DFT results

* Zr2SeS (space group Pc): DFT (PBEsol) volume of the unit cell (8 atoms) 146.6 Å³, volume per atom 18.32 Å³
* triclinic Ag₂Sn₃SiAs₆ (space group P1): HISS volume of the unit cell 307.9 Å³, number of atoms in the cell 12
* EuMg2Bi2 (space group P-3m1): MACE-MPA-0 (machine-learned potential) volume of the unit cell (5 atoms) 157.4 Å³
* tetragonal UNi₅Si₃ (space group P4/mmm): DFT (r2SCAN) (remark: doubtful) volume of the unit cell 117.4 Å³, number of atoms in the cell 9
* ScAg2 (space group I4/mmm): DFT (r2SCAN) volume of the unit cell (6 atoms) 111.6 Å³
* rhombohedral NiSc₈Al₇F₄₈ (space group R3̄): DFT (r2SCAN) volume of the unit cell (hexagonal axes, 192 atoms) 2490 Å³, volume per atom 12.97 Å³
* tetragonal Hf₂WPt (space group P4/mmm): PET-OMAD-S (machine-learned potential) volume of the unit cell (Z = 1) 71.20 Å³, volume per atom 17.80 Å³
* orthorhombic NaK₃ZrSe₂S₂ (space group Cmm2): DFT (PBEsol) volume of the unit cell (Z = 2) 916.8 Å³
* Sr8Pt3Au5As8 (space group Amm2): DFT (PBE) volume of the unit cell 1202 Å³, number of formula units Z 2
* tetragonal hafnium germanate (space group I4₁/amd): hybrid DFT (HSE06) volume of the unit cell 278.6 Å³, number of atoms in the cell 24
* cubic MgAg₂ (space group Fd3̄m): WC volume of the unit cell (Z = 8) 456.9 Å³
* hexagonal Zr₁₉Te₂₀ (space group P6₃/mmc): DFT (r2SCAN) volume of the unit cell 1934 Å³, number of formula units Z 2
* Ruddlesden-Popper Sr₃Cr₂O₇: r2SCAN+U volume of the unit cell (24 atoms) 294.2 Å³, volume per atom 12.26 Å³
* Re2SSeTe2 (space group P3m1): r2SCAN+rVV10 (remark: doubtful) volume of the unit cell (12 atoms) 259.4 Å³
* orthorhombic Fe₂SeTe (space group Pmmn): MACE-MPA-0 (machine-learned potential) volume of the unit cell 138.2 Å³, number of formula units Z 2
* NaBaAs (space group P-62m): SevenNet-0 (machine-learned potential) volume of the unit cell (9 atoms) 280.1 Å³
* Fe5Si (space group P4/mmm): DFT (r2SCAN) volume of the unit cell (6 atoms) 69.18 Å³, volume per atom 11.53 Å³
* monoclinic Sn₃Ge₄Te₇ (space group C2/m): DFT (r2SCAN) volume of the unit cell 811.8 Å³, number of atoms in the cell 28
* orthorhombic aluminum orthoniobate (space group P2₁2₁2): hybrid DFT (HSE06) volume of the unit cell 121.1 Å³, number of formula units Z 2, volume per atom 10.09 Å³
* orthorhombic Zr₂TeSe (space group Amm2): PET-OMat-S (machine-learned potential) volume of the unit cell 531.0 Å³, number of formula units Z 6, volume per atom 22.12 Å³
* monoclinic Hf₃TiMo₂C₄N₂ (space group C2): MACE-MPA-0 (machine-learned potential) volume of the unit cell 271.5 Å³, number of formula units Z 2, volume per atom 11.31 Å³
* tetragonal elemental tin (space group I4/mmm): DFT (PBEsol) volume of the unit cell (8 atoms) 296.0 Å³
* orthorhombic AlSc₂N₃ (space group Immm): DFT-LDA volume of the unit cell 120.9 Å³, number of atoms in the cell 12
* monoclinic ordered Mg₀.₈Hg₀.₂O (space group C2/m): SG4 volume of the unit cell (20 atoms) 208.2 Å³
* orthorhombic zinc silicon nitride: DFT (r2SCAN) volume of the unit cell 164.7 Å³, number of atoms in the cell 16
* rhombohedral HfTeH₂ (space group R3̄m): r2SCAN+rVV10 volume of the unit cell (hexagonal axes) 350.1 Å³, number of atoms in the cell 24
* monoclinic Mn₅O₈(OH)₂ (space group Cm): r2SCAN+U volume of the unit cell 302.9 Å³, number of formula units Z 2, volume per atom 8.910 Å³
* rhombohedral Zn₅S₂Se₂Te (space group R3m): hybrid DFT (HSE06) volume of the unit cell (hexagonal axes) 688.5 Å³, number of atoms in the cell 30
* rhombohedral Nb₂V₃Fe (space group R3̄m): MS1 volume of the unit cell (hexagonal axes, 18 atoms) 259.8 Å³
* SrZrPI (space group R3m): MS0 volume of the unit cell (hexagonal axes, Z = 3) 333.4 Å³, volume per atom 27.79 Å³
* GeHF5 (space group Cc): r2SCAN+rVV10 volume of the unit cell (Z = 4) 372.4 Å³
* SiC (space group P42/mnm): GFN1-xTB (tight binding) volume of the unit cell 94.90 Å³, number of atoms in the cell 8